DFT results

r²SCAN gives the rubidium scandium fluoride RbSc3F10 (Pmma) an incompressibility of 45 GPa.
r²SCAN predicts that intermetallic PdAu2Zn (I4/mmm) has an incompressibility of 149 GPa.
r²SCAN predicts that the barium ruthenium iridium oxide BaRuIrO6 (P312) has an incompressibility of 98 GPa.
PET-OMat-S (machine-learned potential) gives Ag2MgSe4Si (I-42m) an incompressibility of 48 GPa.
r²SCAN gives FO4RhS (P-1) an incompressibility of 68 GPa.
r²SCAN gives Zn2MnPN4 (I-42m) an incompressibility of 188 GPa.
r²SCAN gives the silver cadmium oxide AgCdO2 (C2/m) an incompressibility of 127 GPa.
r²SCAN gives Hf5C4P (Immm) an incompressibility of 216 GPa.